Crystal, Space group, System, Method, Remark, Result
In0.3125Ga0.6875As0.5Sb0.5/MgS0.4375Se0.1875Te0.375 heterostructure (substrate: InP(110)), -, -, HSE06+SOC, -, valence-band offset (In0.3125Ga0.6875As0.5Sb0.5 minus MgS0.4375Se0.1875Te0.375) 1.611 eV; computed band gap of In0.3125Ga0.6875As0.5Sb0.5 0.533 eV; computed band gap of MgS0.4375Se0.1875Te0.375 2.874 eV
NaCaBe2B2O6F, No. 9, -, r²SCAN, -, shear modulus G 57.1 GPa; elastic modulus (E) 138 GPa; Poisson ratio 0.21; crystallographic density D_x 2.76 g cm⁻³; incompressibility K 78.1 GPa; elastic anisotropy index Aᵁ 0.99
ZnAg2Rb2, No. 166, -, r²SCAN, -, E_f 0.00 eV atom⁻¹
ZnAu3, No. 64, -, r²SCAN, -, shear modulus G 34.7 GPa; elastic modulus (E) 96.4 GPa; Poisson ratio 0.39; crystallographic density D_x 16.4 g cm⁻³; incompressibility K 144 GPa; elastic anisotropy index Aᵁ 0.25
Rh4SrGe6, No. 121, -, r²SCAN, -, interband part of Im ε(ω) at a photon energy of 3 eV 19; interband part of Im ε(ω) at a photon energy of 5 eV 9.2
Cs3SbS4·H2O, No. 14, "(001) surface, terminated by Cs over S", r2SCAN+rVV10, -, outward relaxation of surface Cs atoms relative to the slab center -0.28 Å
VWCr2, P4/mmm, -, r²SCAN, -, V 3d contribution to N(E_F) in states per eV per V atom 0.54; W 5d contribution to N(E_F) in states per eV per W atom 0.25; Cr 3d contribution to N(E_F) in states per eV per Cr atom 0.42
InPdSr, No. 187, -, SevenNet-l3i5 (machine-learned potential), doubtful: it relaxed to a cell whose proportions differ from the given one's by over 8%, frequency of the lowest Γ-point optical mode (negative values denote imaginary frequencies) 71.50 cm-1